hexagonal Sc2CuGe3 (P-6m2) was studied in N12, where its volume of the unit cell (6 atoms) equals 98.84 Å³.
Within PET-OMat-S+D3(BJ) (machine-learned potential), trigonal Ga5AlP6 (P31m) is found to have a volume of the unit cell of 242.6 Å³ and a number of formula units Z of 1.
Within DFT-r2SCAN, Ba2ThSb4 (C2/m) is found to have a volume of the unit cell (Z = 2) of 548.7 Å³ and a volume per atom of 39.19 Å³.
Pd3Hg5Te (Ima2) was studied in r²SCAN+rVV10, where its volume of the unit cell equals 772.2 Å³, its number of formula units Z equals 4 and its volume per atom equals 21.45 Å³.
cubic Na6OTe2 (Fm-3m) was studied in LAK, where its volume of the unit cell equals 898.4 Å³, its number of formula units Z equals 4 and its volume per atom equals 24.95 Å³.
Within GAM, LiCuAg3Zn4 (Imm2) is found to have a volume of the unit cell of 292.0 Å³ and a number of formula units Z of 2.
Within DFT-r2SCAN, HfTiNb2N4 (Pmm2) is found to have a volume of the unit cell of 84.76 Å³, a number of formula units Z of 1 and a volume per atom of 10.59 Å³.
Cu2ZnGeSe4 (Pmn21) was studied in DFT-PBEsol, where its volume of the unit cell (Z = 2) equals 343.1 Å³.
orthorhombic Sr2Y2Cu2SeSTe4 (Amm2) was studied in DFT-PBEsol, where its volume of the unit cell equals 620.5 Å³ and its number of formula units Z equals 2.
1T-MnO2 was studied in BEEF-vdW, where its volume of the unit cell equals 34.62 Å³, its number of formula units Z equals 1 and its volume per atom equals 11.54 Å³.
orthorhombic Nb5Pt (Cmmm) was studied in MACE-MPA-0 (machine-learned potential), where its volume of the unit cell (Z = 2) equals 212.4 Å³.
Within DFT-r2SCAN, cubic WOs2Al (Fm-3m) is found to have a volume of the unit cell (Z = 4) of 229.0 Å³.
tetragonal VTe4 (P4/mcc) was studied in r²SCAN+rVV10, where its volume of the unit cell equals 293.5 Å³ and its number of atoms in the cell equals 10.
Within DFT-r2SCAN, HfTiMn2Ir2Al2 (P-4m2) is found to have a volume of the unit cell of 121.0 Å³ and a number of atoms in the cell of 8.
rutile MgF2 was studied in r²SCAN+D4, where its volume of the unit cell equals 64.64 Å³ and its number of atoms in the cell equals 6.
monoclinic AgCuGa2Te2Se2 (C2) was studied in r²SCAN+D3(BJ), where its volume of the unit cell (16 atoms) equals 409.7 Å³.